{"formula": "Fr₃InGa₈", "sg": "#119", "xc": "r2SCAN", "Bader partial charge averaged over Fr sites [e]": 0.68, "Bader partial charge averaged over In sites [e]": -0.05, "Bader partial charge averaged over Ga sites [e]": -0.25}
{"formula": "BiRhO₃", "sg": "#62", "xc": "r2SCAN", "bulk modulus [GPa]": 194}
{"formula": "LaAgOSe", "sg": "#129", "case": "neutral La self-interstitial (Laᵢ), 32-atom cell", "xc": "r2SCAN", "total spin magnetic moment of the cell [μB]": 1, "maximum site-projected spin moment [μB]": 0.129}
{"formula": "MgRhIrSn", "sg": "#216", "xc": "r2SCAN", "bulk modulus [GPa]": 181}
{"formula": "SrCo2(PO4)2", "sg": "P-1", "case": "(010) surface, ending in O over Co, from the bulk band edges", "xc": "HSE06", "CBM depth below vacuum [eV]": 2.22}
{"formula": "Ag₂HgSiTe₃Se", "sg": "#8", "xc": "r2SCAN + spin-orbit coupling", "remark": "The undoped crystal's own electrons and holes change the coefficient by 10 μV/K or more up to 10¹⁸ per cm³ at 600 K and up to 10¹⁹ at 900 K, and the second set's often at heavier doping and lower temperature too. Those values, of which some even have their sign reversed, hang on the gap, and on giving electrons and holes the same relaxation time. r2SCAN usually makes a gap too narrow. HSE06 gives these bands a gap of 0.83 eV", "intrinsic thermopower at 300 K with a scattering rate proportional to the density of states [μV K⁻¹]": -403, "intrinsic thermopower at 600 K with a scattering rate proportional to the density of states [μV K⁻¹]": -240, "intrinsic thermopower at 900 K with a scattering rate proportional to the density of states [μV K⁻¹]": -194}
{"formula": "CsRh3S5", "sg": "C2/m", "xc": "r2SCAN shifted to the HSE06 gap", "refractive index at 589 nm for light polarized almost perpendicular to the bc plane": 4.19, "principal index of refraction at λ = 589 nm with vibration direction 5° from c": 4.64, "n (E ∥ b, λ = 589 nm)": 5.31}
{"formula": "MgO (100)/Sr₂TiO₄ (001) heterojunction", "xc": "r2SCAN+rVV10 with HSE06 band edges", "valence band offset of MgO with respect to Sr₂TiO₄ [eV]": -0.389, "conduction band offset of MgO with respect to Sr₂TiO₄ [eV]": 2.77}
{"formula": "FrAs₄O₆Br", "sg": "#191", "xc": "r2SCAN+rVV10 shifted to the HSE06 gap", "refractive index at 589 nm (E ⊥ c)": 2.04, "c-axis refractive index at 589 nm": 1.89}
{"formula": "YMgZn₁₇", "sg": "#160", "xc": "r2SCAN", "G-modulus [GPa]": 46.2, "E-modulus [GPa]": 118, "Poisson ratio (ν)": 0.27, "D_calc [g/cm^3]": 6.97, "inverse volume compressibility [GPa]": 86.5, "universal anisotropic index": 0.02}
{"formula": "La₂SbTe", "sg": "#166", "xc": "LDA", "calculated VBM–CBM gap [eV]": 0.00}
{"formula": "Ta₇B₂", "sg": "#59", "xc": "r2SCAN", "volume [Å3/atom]": 15.0}
{"formula": "CaPd4In2", "sg": "P42/mnm", "case": "(100) surface, 7.8 Å film", "xc": "HSE06", "calculated VBM–CBM gap [eV]": 0.00}
{"formula": "Sn₂OS₃", "sg": "#164", "xc": "PET-MAD, harmonic, on a structure that the potential relaxed and DFT didn't", "frequency of the softest zone-centre optic mode with a machine-learning interatomic potential (negative when imaginary) [1/cm]": 5, "maximum phonon frequency at Γ from a machine-learned interatomic potential (no NAC) [1/cm]": 574, "minimum phonon frequency over cell-doubling q-points with a machine-learned interatomic potential (negative values denote imaginary frequencies) [1/cm]": -7, "maximum phonon frequency (machine-learning potential) [1/cm]": 574}
{"formula": "Y₃Ni₂Pd", "sg": "#123", "xc": "r2SCAN", "bare Drude plasma energy [eV]": 5.82, "lowest bulk plasmon energy [eV]": 10.51, "plasmonic quality factor −ε1/ε2 at 633 nm": 0.31, "solar absorptance αs (opaque) [%]": 41, "luminous transmittance of a 10 nm thick film [%]": 41, "spectral extent of optical hyperbolicity [eV]": 0.00}
{"formula": "La4MgMn3O12", "sg": "P-1", "xc": "r2SCAN+U", "ΔHf [eV/atom]": -3.10}
{"formula": "NiPd₂Ga₈", "sg": "#12", "xc": "r2SCAN", "Re(ε) at 633 nm": -15, "imaginary relative permittivity (2nk) at 633 nm": 27}
{"formula": "Cu2SiS3", "sg": "Imm2", "xc": "r2SCAN", "ΔHf [eV/atom]": -0.54}
{"formula": "Bi₂In₂Te₅", "sg": "#164", "xc": "r2SCAN+rVV10", "size of the In NMR quadrupolar coupling CQ [MHz]": 70.8, "highest In NQR frequency [MHz]": 11.8}
{"formula": "Ba2SnB6S12", "sg": "R-3", "case": "(0001) surface", "xc": "r2SCAN", "surface ionisation potential from a semi-local functional [eV]": 5.13, "surface electron affinity at the semilocal level [eV]": 3.26}
{"formula": "Pd2PoO4", "sg": "I41/a", "xc": "r2SCAN shifted to the HSE06 gap + spin-orbit coupling", "static refractive index n(0)": 3.22, "electronic dielectric constant": 10.3, "n at 589 nm": 3.61, "long-wavelength birefringence": 0.020, "Δn(589 nm)": 0.100, "direct absorption edge (α = 1 μm⁻¹) [eV]": 1.52}
{"formula": "La₃PSe₆", "sg": "#36", "xc": "r2SCAN+rVV10", "formation energy relative to the convex hull [meV/atom]": 133, "cohesive energy per atom [eV/atom]": 4.95, "D_calc [g/cm^3]": 5.07}
{"formula": "Sc₃Mo", "sg": "#71", "xc": "PBEsol", "lowest ω_opt(Γ) (< 0 if imaginary) [1/cm]": -90.64}
{"formula": "In₄Al₂AsSb₅", "sg": "#156", "case": "+2% biaxial strain in the (0001) plane, other dimensions held", "xc": "PBEsol", "E(ε) − E(0) [meV/atom]": 8.710, "mean in-plane stress (negative in compression) [GPa]": 2.104}